{"formula": "tetragonal SrCoB", "sg": "P4/nmm", "xc": "PBEsol with the coupling to phonons", "Sommerfeld coefficient γ [mJ/(mol K²)]": 1.73}
{"formula": "rhombohedral Li₄MnO₃", "sg": "R3̄m", "xc": "r²SCAN", "density [g/cm³]": 3.14, "energy above competing phases [meV/atom]": 26, "cohesive energy [eV/atom]": 4.21}